Formula & Space group & Case & Method & Theoretical direct band gap [eV] \\
\hline
Hf$_{2}$Ba$_{3}$O$_{7}$ & No. 139 & (100)-plane biaxial strain: +0.75% & HSE & 5.289 \\